Q: What does DFT-HSE06 give for the Zr_Sc defect in amorphous O60Sc40 (mean value for the sites sampled) (remark: this method missed its lab check; a learned potential made the glass; only 2 of 6 sites gave a value)?
A: The vertical transition level (+1 → 0) relative to the valence band maximum is 5.54 eV and the vertical (Franck–Condon) +1 → 0 transition level below the CBM is 0.01 eV.

Task: estimate the r²SCAN+rVV10 result for the AuSn4 (010)/TiRu (100) interface.
Answer: ideal work of separation (W_sep) 3.44 J/m2, d_min (film–substrate) 2.71 Å and ΔΦ (AuSn4 relative to TiRu) 0.37 eV